Q: What does HSE give for KRbMnF5 (space group Pmmm, No. 47)?
A: The unit cell volume (Z = 1) is 149.3 Å³.

Task: estimate the LDA result for BaMg2Si2 (space group I4/mmm, No. 139).
Answer: volume of the conventional unit cell (10 atoms) 226.2 Å³

Task: estimate the MACE-MPA-0 (machine-learned potential) result for In2GaSb2Bi (space group Imm2, No. 44).
Answer: unit-cell volume (Z = 2) 418.9 Å³

Task: estimate the GGA-PBE result for t-ZrO2.
Answer: unit cell volume (Z = 2) 69.10 Å³

Q: What does r²SCAN+rVV10 give for Pb2TiSnO6 (space group Fm-3m, No. 225)?
A: The unit cell volume is 509.6 Å³ and the number of formula units Z is 4.

Task: estimate the r²SCAN result for Cs2NaGaH6 (space group Fm-3m, No. 225).
Answer: volume of the unit cell 631.3 Å³ and number of atoms in the cell 40

Q: What does PET-OMat-S (machine-learned potential) give for PdCuNiSn (space group Pmm2, No. 25)?
A: The cell volume V is 117.3 Å³ and the number of formula units Z is 2.

Q: What does r²SCAN give for LiNdO2 (space group P-4m2)?
A: The conventional cell volume is 51.72 Å³ and the number of atoms in the cell is 4.

Q: What does BEEF-vdW give for Sc2SbBi (space group P63/mmc, No. 194)?
A: The unit cell volume (8 atoms) is 216.6 Å³.

Q: What does GGA-PBEsol give for HgCdSTe (space group P3m1, No. 156)?
A: The unit cell volume is 118.3 Å³ and the number of formula units Z is 1.

Q: What does r²SCAN give for RbTaF6 (space group Fm-3m, No. 225)?
A: The unit cell volume (Z = 4) is 840.7 Å³ and the volume per atom is 26.27 Å³.

Q: What does B1WC give for AgCuGa2Se4 (space group Amm2, No. 38)?
A: The cell volume (16 atoms) is 363.8 Å³.